At the r²SCAN+rVV10 level, Hg2BrF3 in C2/m shows an electron mass within layers of 0.31 m_e, an electron density of states mass of 0.33 m_e, an effective density of conduction states at 300 K of 4.7e+18 per cm³, a distance to the next conduction band of 2.57 eV, a hole mass of 4.1 m_e and a hole mass within layers of 4.0 m_e.
In the lab, the interface of AlP with GaP (zincblende) shows a valence band offset of 0.55 eV (GaP's edge is the higher). At the HSE06+SOC level, the AlP/GaP interface, coherently strained to (001)-oriented Al0.3125Ga0.6875P shows an electron barrier from the first layer into the second of 0.586 eV, a hole barrier from the first layer into the second of -0.610 eV, a calculated first layer's gap of 2.219 eV and a calculated second layer's gap of 2.195 eV.
According to Boltzmann equation in r²SCAN, SrMg14ZnO16 in P4/mmm, tetragonal has a mean width of the phonons, as a share of their frequency, at 300 K by the Boltzmann equation in r2SCAN of 9.85 %.
According to HSE06 hybrid DFT, Cu6CrO8 in Fm-3m has a net moment of 0.00 μB/atom.
According to HSE06 hybrid DFT, Pt on In's site in amorphous In2O3 (mean over sites) (remark: this method missed its lab check; a learned potential made the glass; only 2 of 6 sites gave a value) has a vertical level above valence band (charge -2 to -1) of 2.15 eV, a vertical level below conduction band (charge -2 to -1) of 0.00 eV, a vertical level above valence band (charge -3 to -2) of 1.63 eV and a vertical level below conduction band (charge -3 to -2) of 0.52 eV.
At the BEEF-vdW level, the Ba2AuN(11-20) surface in R3m, rhombohedral (film 4.0 angstroms in thickness) (remark: doubtful: it includes the strain energy of another functional's geometry) shows a surface energy of 0.25 J/m2.
At the Boltzmann equation in r²SCAN+rVV10 level, Cd5Te4S in R3m shows a share of the lattice thermal conductivity that is tunnelling between modes at 300 K by the Boltzmann equation in r2SCAN of 3.54 %, a ratio of the best direction's lattice thermal conductivity to the worst's at 300 K by the Boltzmann equation in r2SCAN of 1.11, a lattice thermal conductivity in its worst direction at 300 K by the Boltzmann equation in r2SCAN of 2.91 W/(m K), a mean width of the phonons, as a share of their frequency, at 300 K by the Boltzmann equation in r2SCAN of 3.32 % and a mean lattice thermal conductivity at 300 K by the Boltzmann equation in r2SCAN of 3.13 W/(m K).
At the r2SCAN meta-GGA level, ScTaRuIr in F-43m, cubic shows a states at the Fermi level per eV per atom of its element (Sc 3d) of 0.36, a states at the Fermi level per eV per atom of its element (Ta 5d) of 0.75, a states at the Fermi level per eV per atom of its element (Ru 4d) of 0.61 and a states at the Fermi level per eV per atom of its element (Ir 5d) of 0.53.